Calculated properties

At the MACE-MPA-0 (machine-learned potential) level, Pt2PdNi3 (space group #10) shows a volume of the conventional unit cell of 80.00 Å³, a number of atoms in the cell of 6 and a volume per atom of 13.33 Å³.
At the MACE-MPA-0 (machine-learned potential) level, La2NiAl4Ge2 (space group #139) shows a volume of the conventional unit cell (18 atoms) of 369.9 Å³.
At the HSE06 level, C14 Be2W (space group #194) shows a volume of the conventional unit cell of 123.9 Å³, a number of atoms in the cell of 12 and a volume per atom of 10.32 Å³.
At the r²SCAN level, CrB-type ScSi shows a volume of the conventional unit cell of 144.6 Å³ and a number of formula units Z of 4.
At the r2SCAN+rVV10 level, delafossite CuFeO2 shows a volume of the conventional unit cell (hexagonal axes, Z = 3) of 134.4 Å³ and a volume per atom of 11.20 Å³.
At the PBE level, InBP2 (space group #115) shows a volume of the conventional unit cell (4 atoms) of 72.28 Å³.
At the PET-OMat-S (machine-learned potential) level, Hf2ZnN (space group #12) shows a volume of the conventional unit cell (Z = 2) of 125.1 Å³.
According to PBE, fluorite-type PtSn2 (space group #225) has a volume of the conventional unit cell (12 atoms) of 280.5 Å³.